Calculated properties

According to PBEsol, Hf2 Pb3 Zr1 in Cmmm, #65 has a volume of the unit cell (Z = 2) of 276.0 Å³.

At the LDA level, Al2 As1 Ga2 N2 P1 in P2, #3 shows a unit-cell volume of 121.7 Å³ and a number of formula units Z of 1.

At the PET-MAD-S 1.6 (machine-learned potential) level, ordered Si0.5Ge0.5 in P21, #4 shows a cell volume (12 atoms) of 233.5 Å³.

At the PBE level, yttrium(III) oxide (Y2O3) in P-421c, #114 shows a volume of the conventional unit cell of 362.7 Å³ and a number of atoms in the cell of 20.

According to r2SCAN, Ga3 Zn5 in Cmmm, #65 has a cell volume of 246.7 Å³ and a number of formula units Z of 2.

At the r2SCAN level, monazite-type yttrium orthophosphate shows a unit-cell volume of 272.4 Å³ and a number of formula units Z of 4.

At the r²SCAN+U level, LiCrSi2O6 pyroxene in P21/c, #14 shows a unit cell volume (Z = 4) of 404.4 Å³.

According to SevenNet-0 (machine-learned potential), Sc9Hf2Zr in Immm has a volume of the conventional unit cell (24 atoms) of 567.9 Å³ and a volume per atom of 23.66 Å³.

According to PET-OMat-S (machine-learned potential), Ag2 Au1 Pd1 Sn6 in P2, #3 (remark: doubtful: it relaxed to a cell whose proportions differ from the given one's by over 8%) has a cell volume of 240.5 Å³ and a number of atoms in the cell of 10.

At the SevenNet-0 (machine-learned potential) level, Rb4CsH5 in R-3m shows a cell volume (hexagonal axes) of 872.1 Å³ and a number of formula units Z of 3.

At the HSE06 level, B1 Cu1 Se1 Te1 in Cc, #9 shows a unit cell volume (16 atoms) of 308.0 Å³.

At the PBEsol level, Cu5 Ta1 in P-62m, #189 shows a cell volume V (6 atoms) of 74.88 Å³.